Simulation summary

Within r2SCAN with spin-orbit coupling, self-consistent, TaFe₄Si (space group #186) is found to have a magnetic anisotropy energy density K calculated self-consistently with r²SCAN of -1.30 MJ/m³ and a self-consistent r2SCAN magnetic anisotropy energy per magnetic atom of -0.152 meV. Within TASK, the (001) surface plane of magnesium sulphide (MgS) (space group #136) (10.2 Å thin film) is found to have a surface EA of 0.73 eV. CdHg₂Se₃ (space group #36) was studied in DFT (LDA), where its theoretical band gap equals 0.00 eV. Within r2SCAN + SOC, K₈I₃BrCl₄ (space group #166) is found to have a spin splitting of the valence band of 0.00 meV, a spin-splitting parameter α of the valence band of 0.00 eV Å, a spin-orbit-induced spin splitting in the conduction band of 0.00 meV and a coefficient α of the linear-in-k spin splitting in the conduction band of 0.00 eV Å. C₁₆H₁₃IN₂S (space group #2) was studied in r2SCAN+rVV10, where its electron effective mass equals 6.60 mₑ. BaCuGaP2 (space group P21/c) was studied in DFT (r2SCAN), where its formation energy equals -0.75 eV per atom. Within DFT (r2SCAN), Hf₄AlC₂P (space group #187) is found to have an aluminum electric field gradient (V_zz) of -5.23 ×10²¹ V/m², an Al-site field-gradient asymmetry parameter of 0.00, a modulus of the aluminum nuclear quadrupole coupling e²Qq/h of 18.5 MHz, a highest nuclear quadrupole resonance frequency of aluminum of 5.56 MHz, a carbon electric field gradient (V_zz) of 0.27 ×10²¹ V/m² and a C-site field-gradient asymmetry parameter of 0.00. Within r2SCAN+rVV10, Au(O2)F (space group C2221) is found to have an electron effective mass along [100] of 0.93 mₑ, an electron effective mass along c of 0.99 mₑ and an effective electron mass in the b direction of 1.6 mₑ. Within DFT (r2SCAN), CaNi₂In (space group #51) is found to have a Ca 3d projected DOS at the Fermi level (states/eV per Ca atom) of 0.26, a Ni 3d projected DOS at the Fermi level (states/eV per Ni atom) of 0.85, an In 5s projected DOS at the Fermi level (states/eV per In atom) of 0.058 and an In 5p projected DOS at the Fermi level (states/eV per In atom) of 0.45. CeAsO₃ (space group #14) was studied in r2SCAN+U, where its bulk/shear modulus ratio equals 2.34, its speed of longitudinal sound waves equals 4.93 km s⁻¹, its S-wave velocity V_S equals 2.57 km s⁻¹, its mean sound speed equals 2.88 km s⁻¹, its Debye temperature θ_D equals 352 K and its theoretical minimum κ_L equals 0.95 W/m-K. MnRhCuSn (space group F-43m) was studied in DFT (r2SCAN) (remark: metallic, and in good metals electrons carry most of the heat), where its bulk/shear modulus ratio equals 4.53, its speed of longitudinal sound waves equals 4.52 km s⁻¹, its S-wave velocity V_S equals 1.87 km s⁻¹, its mean sound speed equals 2.11 km s⁻¹, its Debye temperature θ_D equals 254 K and its theoretical minimum κ_L equals 0.75 W/m-K. Na₃Np₃HfS₈ (space group #166) was studied in DFT (r2SCAN), where its J_s equals 0.38 T. Within r2SCAN+U+rVV10, CsW₃Cl₉ (space group #147) is found to have a mean phonon frequency ⟨ω⟩ for Cs atoms of 56 cm⁻¹, a mean phonon frequency ⟨ω⟩ for W atoms of 131 cm⁻¹ and a mean phonon frequency ⟨ω⟩ for Cl atoms of 209 cm⁻¹. Cs₃Cu₂MnCl₉ (space group #164) was studied in r2SCAN+U+rVV10, where its magnetic moment equals 0.20 μ_B/atom. 1T-tantalum(IV) telluride (space group #164) was studied in HSE03, where its D(E) averaged from about 0.2 eV below to about 0.2 eV above E_F equals 0.513 states/eV per atom and its avg. Fermi velocity v_F equals 5.852 10⁵ m/s. bismuth indate (BiInO₃) (space group #33) was studied in hybrid DFT (HSE06), where its theoretical band gap equals 4.18 eV.